DFT results

GeO₂ [Pnma] by r2SCAN (remark: doubtful: it relaxed to a cell whose proportions differ from the given one's by over 8%) -> cell volume 144.3 Å³, number of atoms in the cell 12
barium aluminum oxide (Ba₃AlO₅) [I4/mcm] by r2SCAN -> cell volume (Z = 4) 608.6 Å³
Sc-Ir-Co-Ga compound ScIrCoGa [F4̄3m] by PET-OMat-S (machine-learned potential) -> cell volume 231.8 Å³, number of formula units Z 4
lanthanum nickel arsenide (LaNiAs) [P6̄m2] by PBE -> cell volume (3 atoms) 62.34 Å³, volume per atom 20.78 Å³
In₂PdSiSe₆ [P1̄] by r²SCAN+rVV10 -> cell volume (Z = 2) 506.0 Å³, volume per atom 25.30 Å³
Cr-Mn compound Cr₅Mn [Cmmm] by PBEsol -> cell volume 132.7 Å³, number of atoms in the cell 12
Ba2La2GeS3 [Pmma] by r²SCAN+rVV10 -> cell volume 482.7 Å³, number of formula units Z 2, volume per atom 30.17 Å³
sodium copper iron sulfide (NaCuFe₂S₄) [I4̄2m] by r2SCAN -> cell volume 321.0 Å³, number of atoms in the cell 16
Ti3FeCo4 [P4/mmm] by r2SCAN -> cell volume 103.0 Å³, number of formula units Z 1, volume per atom 12.87 Å³
tetragonal TiCaO₃ by rigid-ion Morse (force field) -> cell volume 225.6 Å³, number of atoms in the cell 20
WSiC₂ [P3m1] by PET-OMat-S (machine-learned potential) -> cell volume (Z = 2) 93.43 Å³, volume per atom 11.68 Å³
zinc lead telluride (Zn₃PbTe₄) [P4̄3m] by MACE-MPA-0 (machine-learned potential) -> cell volume (Z = 1) 276.4 Å³, volume per atom 34.55 Å³